DFT results

With r2SCAN, we obtain for SrPt₂Al₂ intermetallic [No. 129] a conventional cell volume of 197.5 Å³ and a number of formula units Z of 2.
With r2SCAN, we obtain for MoPt intermetallic [No. 123] a conventional cell volume (Z = 1) of 30.29 Å³ and a volume per atom of 15.14 Å³.
Calculations on ZrTiC2 [R-3m] with r2SCAN yield a conventional cell volume (hexagonal axes) of 139.4 Å³ and a number of formula units Z of 3.
With PBEsol, we obtain for barium calcium selenide (BaCaSe₂) [No. 166] a conventional cell volume (hexagonal axes) of 360.4 Å³ and a number of formula units Z of 3.
Calculations on KMgFe(PO4)2 [P21/c] with r²SCAN+U yield a conventional cell volume (Z = 4) of 669.2 Å³.
With r2SCAN, we obtain for Mg₂Al intermetallic [No. 15] a conventional cell volume (Z = 4) of 239.7 Å³.
Calculations on gallium aluminum arsenide (Ga₂AlAs₃) [No. 36] with PBEsol yield a conventional cell volume (Z = 4) of 552.0 Å³ and a volume per atom of 23.00 Å³.
Calculations on cesium holmium zinc telluride (CsHoZnTe₃) [No. 63] with revTPSS yield a conventional cell volume (Z = 4) of 866.2 Å³.